DFT results

rock-salt YN (#225) / r²SCAN+SOC (remark: The undoped crystal's own electrons and holes change the coefficient by 10 μV/K or more up to 10¹⁸ per cm³ at 600 K and up to 10¹⁹ at 900 K, and the second set's often at heavier doping and lower temperature too. Those values, of which some even have their sign reversed, hang on the gap, and on giving electrons and holes the same relaxation time. r2SCAN usually makes a gap too narrow. HSE06 gives these bands a gap of 1.07 eV) / undoped conductivity σ divided by scattering time τ at 300 K: 5.6e-05 ×10¹⁸ per Ω m s / undoped conductivity σ divided by scattering time τ at 600 K: 0.040 ×10¹⁸ per Ω m s / undoped conductivity σ divided by scattering time τ at 900 K: 0.47 ×10¹⁸ per Ω m s
Au(111)/CaWO4(101) stack, coincidence cell 2 / r²SCAN+rVV10 / closest atomic contact across the interface: 2.53 Å / interface dipole barrier: 0.839 eV
MgSc2ZrN4 (I-42m) / DFT (LDA) / average volume per atom: 13.9 Å³ per atom
LiSrSb (P4/nmm) / PET-MAD-S 1.6 (machine-learned potential) / GH: 27.38 GPa / Hill-averaged Young's modulus: 65.27 GPa / elastic stiffness c11: 74.86 GPa / elastic stiffness c12: 15.57 GPa / elastic stiffness c13: 23.50 GPa / elastic stiffness c33: 47.25 GPa
tetragonal K2NaGeOF5 (#107), under biaxial strain of +2.25% in the (110) plane, other dimensions fixed / DFT-r2SCAN / reciprocal of the direction-averaged inverse hole effective mass: 2.853 m_e / energy relative to the unstrained structure: 3.473 meV atom⁻¹ / mean in-plane stress (negative in compression): 2.177 GPa
orthorhombic BaCaGa3 (#63) / DFT-r2SCAN / formation energy from the elements: -0.53 eV/atom
hexagonal Hf4C2PS (#187) / DFT-r2SCAN / G-modulus: 137 GPa / E-modulus: 330 GPa / transverse contraction ratio: 0.21 / crystallographic density Dx: 11.1 g/cm3 / hydrostatic bulk modulus: 186 GPa / universal elastic anisotropy index: 0.07
cubic MnAu2Ga (#225), uniaxial [110] strain of -1.2% / DFT-r2SCAN / minimum optical phonon frequency ω_min at the Γ point (imaginary modes negative): 71.86 1/cm
tetragonal Zn5Ga (#123) / DFT-r2SCAN / formation energy from the elements: 0.05 eV/atom
CoTe5 (P2/m), at 2 GPa / DFT-HSE06 / minimum optical phonon frequency ω_min at the Γ point (imaginary modes negative): -44.65 1/cm
orthorhombic Ba4MgAg3 (#25) / DFT-r2SCAN / number of electrons in occupied 5p states per Ba atom: 6.0 / occupied Ba 5p band centre relative to EF: -14.49 eV / number of electrons in occupied 4d states per Ag atom: 9.9 / occupied Ag 4d band centre relative to EF: -4.89 eV
monoclinic MnPt2Co3 (#12) / PBEsol+DMFT / maximum dynamically screened moment of a d shell in the paramagnetic state: 3.690 μB / largest unscreened (instantaneous) d-shell local moment: 3.831 μB
tetragonal TaNb2Ga (#123) / DFT-r2SCAN / perceptual lightness L*: 81 / CIELAB a*: 2 / CIELAB b*: 4 / C*ab: 5
Y5AuTe4 (I4/m) / r²SCAN+rVV10 / DOS at the Fermi level (SOC included): 0.32 per eV per atom
hexagonal YNbN2 (#194) / r²SCAN+SOC (remark: The undoped crystal's own electrons and holes change the coefficient by 10 μV/K or more up to 10¹⁸ per cm³ at 300 K, up to 10¹⁹ at 600 K and up to 10²⁰ at 900 K, and the second set's often at heavier doping and lower temperature too. Those values hang on the gap, and on giving electrons and holes the same relaxation time. r2SCAN usually makes a gap too narrow. HSE06 gives these bands a gap of 0.35 eV) / intrinsic a-axis conductivity normalised by the relaxation time τ at 300 K: 0.58 ×10¹⁸ per Ω m s / intrinsic a-axis conductivity normalised by the relaxation time τ at 600 K: 2.6 ×10¹⁸ per Ω m s / intrinsic a-axis conductivity normalised by the relaxation time τ at 900 K: 5.3 ×10¹⁸ per Ω m s / c-axis electrical conductivity per relaxation time σ/τ of the undoped material at 300 K: 0.24 ×10¹⁸ per Ω m s / c-axis electrical conductivity per relaxation time σ/τ of the undoped material at 600 K: 1.3 ×10¹⁸ per Ω m s / c-axis electrical conductivity per relaxation time σ/τ of the undoped material at 900 K: 3.1 ×10¹⁸ per Ω m s
cubic Ca2HgSn (#225), (110) slab, 13.3 Å thick film / DFT-PBEsol / E_surf: 0.70 J/m²
monoclinic K3VO2S2 (#14) / DFT-r2SCAN / elastic tensor component C44: 9.7 GPa / elastic tensor component C55: 9.5 GPa / elastic tensor component C66: 13.4 GPa / elastic tensor component C15: 0.2 GPa / elastic tensor component C25: 2.3 GPa / elastic tensor component C35: 3.7 GPa
Zr4BN2 (C2/m), (001) surface / DFT-r2SCAN (remark: on (001), next to Zr) / r2SCAN energy of H2O fragments coadsorbed on neighboring sites: -3.18 eV
hexagonal Y3Rh2IrIn3 (#189) / DFT-r2SCAN / Y 4d partial density of states at the Fermi level per eV per Y atom: 0.64 / Rh 4d partial density of states at the Fermi level per eV per Rh atom: 0.38 / Ir 5d partial density of states at the Fermi level per eV per Ir atom: 0.49 / In 5s partial density of states at the Fermi level per eV per In atom: 0.039 / In 5p partial density of states at the Fermi level per eV per In atom: 0.54
orthorhombic Zn(H2PO2)2 (#51) / r²SCAN+rVV10 / electron m* (∥ b): 0.43 m_e / electron m* (∥ a): 0.72 m_e / electron effective mass along c: 1.0 m_e
monoclinic Cs3SmEr2S6 (#12) / r²SCAN+rVV10 (remark: 4f levels left out) / energy above the convex hull: 5 meV atom⁻¹ / crystallographic density Dx: 5.21 g/cm3
GaBNSb (P3m1), on the lattice of AlBNSb / r²SCAN+rVV10 / density of states N(E) averaged over approximately EF ± 0.4 eV: 0.140 states/eV per atom
CdIn2O4 (I41/amd), Mg substituting for Cd, 1 in 4 / BEEF-vdW (remark: doubtful: it includes the strain energy of another functional's geometry) / substitution energy E_sub: -2.96 eV
cubic Cs2SrCaCl6 (#225) / DFT-r2SCAN / average volume per atom: 33.9 Å³ per atom
tetragonal TlInTe2 (#140) / HSE06+SOC / Seebeck coefficient along a at zero doping and T = 600 K: 11 μV K⁻¹ / Seebeck coefficient along a at zero doping and T = 900 K: -23 μV K⁻¹ / thermoelectric power of the undoped crystal parallel to the c axis at 600 K: -624 μV K⁻¹ / thermoelectric power of the undoped crystal parallel to the c axis at 900 K: -447 μV K⁻¹
NbAu2(10-11)/InSb(110) stack / r²SCAN+rVV10 (remark: this method failed a lab check: work of separation) / work of separation: 1.67 J/m²
KSrRu3As3 (P4/nmm) / r²SCAN+rVV10 / crystallographic density Dx: 6.55 g/cm3 / formation energy ΔEcp relative to the most competing phases: 3 meV atom⁻¹ / atomization energy per atom: 4.66 eV/atom / total density of states (TDOS) at EF: 0.31 per eV per atom
monoclinic Na3NpHf2N6 (#12) / DFT-r2SCAN / energy above the convex hull: 29 meV atom⁻¹ / atomization energy per atom: 5.30 eV/atom / crystallographic density Dx: 7.86 g/cm3 / formation energy with SOC: -1.244 eV/atom
rhombohedral La3Ni8In (#160) / DFT-r2SCAN / number of electrons in occupied 5d states per La atom: 2.6 / occupied La 5d band centre relative to EF: -2.91 eV / number of electrons in occupied 4f states per La atom: 0.3 / occupied La 4f band centre relative to EF: -1.88 eV / number of electrons in occupied 3d states per Ni atom: 8.8 / occupied Ni 3d band centre relative to EF: -1.86 eV
orthorhombic AlMoO4 (#65) / r²SCAN+U shifted to the HSE06 gap / calculated absorption threshold measured from the band-gap energy: 0.47 eV / optical absorption edge at 10 μm⁻¹ (direct transitions only): 3.44 eV / direct contribution to the absorption coefficient at 589 nm: 0.036 per μm / ideal PCE at 0.5 μm absorber thickness (direct transitions only): 10.6 %
orthorhombic NiPt3 (#65) / DFT-r2SCAN / worst-axis resistivity scaling figure of merit ρ0 × λ: 7.64 ×10⁻¹⁶ Ω m² / spin polarisation of the current: 12 %
tetragonal Li2ZnSiS4 (#121) / DFT-HSE06 / average volume per atom: 19.1 Å³ per atom